Simulation summary

crystal; symmetry; functional; remark; result
HfIrGe; P-62m; r2SCAN; -; net magnetic moment 0.00 μB/formula unit
Cs2Tl2Al3F13; P2/m; r2SCAN+rVV10; -; total spin moment per formula unit 0.00 μB
Hf5O2N5; C2/m; r2SCAN; -; net magnetic moment 0.00 μB/formula unit
EuMgAu; Pnma; PBE; -; net magnetic moment 0.00 μB/formula unit
YB7O12; P-3; r2SCAN; -; net moment 0.00 μB per formula unit
MgSnN2; I4_1/amd; r2SCAN; -; net moment 0.00 μB/formula unit
Cs2CrZrN4; I-4; PBE; -; total magnetic moment 0.00 μB/formula unit
Sc2CrRh5B2; P4/mbm; PBE; -; magnetic moment per formula unit 0.00 μB
Na4TiO4; P-1; HSE06; -; net moment 0.00 μB/formula unit
ScMnFe; Imma; r2SCAN; -; net magnetic moment 0.00 μB/formula unit
Cu2HfO3; P63cm; r2SCAN+U; -; net magnetic moment 0.00 μB/formula unit
Li3NbS4; I-42m; r2SCAN; -; net moment 0.00 μB/formula unit
MgMn5O8; I-4m2; r2SCAN+U; -; net moment 5.00 μB per formula unit
Ta6NbCo6; R-3m; r2SCAN; -; net magnetic moment per formula unit 1.20 μB
YMoSe3; P3m1; LDA; another spin order may be lower; total magnetic moment 0.83 μB/formula unit
Co2TiSnO6; R3; HSE06; another spin order may be lower; total magnetic moment per formula unit 6.0 μB
BaNiGe; Pnma; r2SCAN; -; total magnetic moment per formula unit 0.00 μB
LiAlSi; P6_3mc; PBEsol; -; net magnetic moment 0.00 μB per formula unit
NiAs-type VP; P63/mmc; optB86b-vdW; -; net magnetic moment 0.00 μB/formula unit
LaLuYO3(OH)Se; R-3m; optB86b-vdW; -; total magnetic moment 0.00 μB per formula unit
NaLiNi2F7; C2/m; r2SCAN; another spin order may be lower; net moment 2.06 μB per formula unit
LiFeSiO4; Pc; r2SCAN+U; -; total magnetic moment 0.00 μB per formula unit
K2Ru3O8; C2/m; r2SCAN; -; total spin moment 0.00 μB/formula unit
In2Al4O9; P-3c1; r2SCAN; -; net magnetic moment 0.00 μB per formula unit
MnS2; P63mc; LDA+SOC; other calculations of this phase find no net moment; magnetic moment 2.67 μB/formula unit
CsCl-type FeCo; -; LDA; -; magnetic moment per formula unit 4.29 μB
LiMgBO3; P-6; r2SCAN; -; net magnetic moment 0.00 μB per formula unit
LiBiSe2; R-3m; HSE06; -; total magnetic moment 0.00 μB/formula unit
Cd3BeSe4; P-43m; r2SCAN; -; total magnetic moment 0.00 μB per formula unit
CrMoO4; Cmmm; r2SCAN; -; magnetic moment 0.00 μB/formula unit
BeB2Se4; I-4; r2SCAN; -; net magnetic moment 0.00 μB/formula unit
LiCaTaS4; Pnma; r2SCAN; -; net magnetic moment 0.00 μB/formula unit